DFT results

At the r2SCAN meta-GGA level, Ag$_6$VF$_{12}$(11$\bar{2}$0) surface [R$\bar{3}$, No. 148] shows a surface energy γ of 0.3 J m⁻².

At the r2SCAN meta-GGA level, Fe$_8$Pt(100) surface [I4/mmm, No. 139] (top layer 3 Fe, then Fe$_2$Pt) shows a surface energy γ of 2.5 J m⁻².

According to r2SCAN meta-GGA, the (012) surface of Co2Mn3O8 [Pmn21] (remark: may be polar) has a surface energy γ of 1.3 J m⁻².

At the r²SCAN+rVV10 level, Cu$_2$ZnSnTeSe$_3$(10$\bar{1}$) surface [Cm, No. 8] shows a surface energy γ of 0.5 J m⁻².

According to r²SCAN+rVV10, Cd$_5$In$_2$Te$_8$(301) surface [I$\bar{4}$m2, No. 119] (remark: perhaps lowered by a distortion) has a surface energy γ of 0.5 J m⁻².

According to r2SCAN meta-GGA, Hf$_{15}$RuO$_{32}$(2$\bar{1}$0) surface [P1, No. 1] (remark: may be polar) has a surface energy γ of 1.5 J m⁻².

At the r2SCAN meta-GGA level, a (112) slab of WP (tungsten phosphide) [I4$_1$md, No. 109] shows a surface energy γ of 1.7 J m⁻².

At the r2SCAN meta-GGA level, the (331) surface of Ac2Hf2O7 [Fd-3m] shows a surface energy γ of 1.2 J m⁻².

At the r2SCAN meta-GGA level, Mn$_5$Ga(010) surface [Cmmm, No. 65] shows a surface energy γ of 1.6 J m⁻².

At the r²SCAN+rVV10 level, Bi$_2$Mg$_{10}$Te$_7$(31$\bar{1}$) surface [C2, No. 5] shows a surface energy γ of 0.5 J m⁻².

According to r2SCAN meta-GGA, the (112) surface of MnNi2 [P4/mmm] has a surface energy γ of 2.3 J m⁻².

According to r2SCAN meta-GGA, Y$_3$Ni$_4$B$_4$C$_3$(103) surface [I4/mmm, No. 139] (top layer half a plane of Y, then Y and Ni) has a surface energy γ of 2.3 J m⁻².

According to r2SCAN meta-GGA, ZrTiN$_2$(20$\bar{2}$1) surface [P6$_3$/mmc, No. 194] has a surface energy γ of 2.0 J m⁻².

At the rev-vdW-DF2 level, the (001) surface of FeAs4 [C2/m] (4.6 Å film) (remark: doubtful: it includes the strain energy of another functional's geometry) shows a surface energy γ of 1.1 J m⁻².

According to r2SCAN meta-GGA, AlTa$_7$N$_8$(110) surface [Fm$\bar{3}$m, No. 225] (top layer half a plane of Ta, then 2 N) has a surface energy γ of 1.9 J m⁻².

According to r2SCAN meta-GGA, half-Heusler NbRuSb(111) surface [F$\bar{4}$3m, No. 216] (remark: may be polar) has a surface energy γ of 2.0 J m⁻².